formula & space group & method & result \\
\hline
Ba₄S₂Sb & Cmcm, orthorhombic & PET-OMat-S (machine-learned potential) & bulk modulus 29 GPa \\
HfNSc₂ & R3̄m, rhombohedral & r²SCAN & density 6.61 g/cm³; energy above competing phases 87 meV/atom; cohesive energy 5.83 eV/atom; states at Fermi level 0.67 per eV per atom \\